HSE06 + spin-orbit coupling run on CaTe3O8 (space group C2/c), electrons finished: peak thermoelectric power factor per relaxation time at room temperature for a thermopower magnitude of 100 μV/K or more = 14 ×10¹⁰ W/(m K² s)
DFT (PBEsol) run on TiNb₅N₃ (space group No. 8) finished: ρ(300 K) = 24 uOhm cm
hybrid DFT (HSE06) run on Ir₂In₅(001) (space group No. 15), 7.6 Å thick film finished: electronic DOS in a window of about ±0.2 eV centered on the Fermi energy = 0.355 states/eV per atom
DFT (r2SCAN) run on Mg₃AgZn₈ (space group No. 160) finished: absorption cross section per unit volume of a small sphere in water from 400 to 700 nm = 6.8 μm²/μm³, absorption cross section per unit volume of a small sphere in water from 700 to 1350 nm = 2.7 μm²/μm³
r²SCAN+U run on MgInNpCl₆ (space group No. 163) finished: magnetic polarization J = 0.17 T
r²SCAN+rVV10 run on La₃BiSb₂ (space group No. 71) finished: elastic stiffness C11 = 96.7 GPa, elastic stiffness C12 = 15.4 GPa, elastic stiffness C13 = 55.0 GPa, elastic stiffness C22 = 137 GPa, elastic stiffness C23 = 15.4 GPa, elastic stiffness C33 = 96.6 GPa
TPSSh run on Pb₅MgSeTe₅ (space group No. 156) finished: calculated bandgap = 1.0 eV
DFT (r2SCAN) run on NiAuSe4 (space group P2/m) finished: shortest Se–Se bond length = 2.37 Å, first-neighbor distance r(Ni–Se) = 2.46 Å, first-neighbor distance r(Au–Se) = 2.50 Å
r²SCAN+rVV10 run on copper(I) dicyanamide (CuC₂N₃) (space group No. 63) finished: magnetic moment per atom = 0.0 μ_B/atom
r²SCAN+rVV10 run on Cs₃AcNp₂Te₆ (space group No. 12) finished: effective DOS Nv (T = 300 K) = 1.5e+19 per cm³, VB1–VB2 splitting in the spin channel of the VBM = 0.08 eV, separation of the valence-band edges of the two spin channels = 0.92 eV
r²SCAN+U run on Mn2GaCrO6 (space group P1) finished: largest sphere-integrated spin magnetic moment = 3.37 μ_B
DFT (r2SCAN) run on Y₄Cu₃Au (space group No. 25) finished: Y 4d PDOS per atom integrated over occupied states = 2.2, Y 4d-band center vs. EF (occupied states) = -1.95 eV, Cu 3d PDOS per atom integrated over occupied states = 9.7, Cu 3d-band center vs. EF (occupied states) = -3.34 eV, Au 5d PDOS per atom integrated over occupied states = 9.5, Au 5d-band center vs. EF (occupied states) = -5.48 eV
r²SCAN+rVV10 with HSE06 band edges run on Ag₂SnSe₂S (space group No. 36), N at the Se position, under the most favorable growth conditions for the defect (remark: further charges may be stable) finished: formation energy (EF = Eg/2) = 3.68 eV
HSE06 + spin-orbit coupling run on Cu₂ZnGeSe₂S₂ (space group No. 31), conduction electrons finished: Seebeck coefficient α for a doping density of 1e+18/cm³ at 600 K = -377 uV/K, Seebeck coefficient α for a doping density of 1e+19/cm³ at 600 K = -199 uV/K, Seebeck coefficient α for a doping density of 1e+20/cm³ at 600 K = -116 uV/K
DFT (r2SCAN) run on VFe₆Si (space group No. 123) finished: D_calc = 7.43 g/cm3
DFT (r2SCAN) run on Al₂Sn₂S₅ (space group No. 33) finished: upper bound on the polarization switching barrier = 142 meV per atom, polar well depth ΔE per atom (upper bound) = 44.9 meV per atom, upper bound on the theoretical polarization switching field = 216 MV/cm, E_nonpolar − E_polar = 142 meV per atom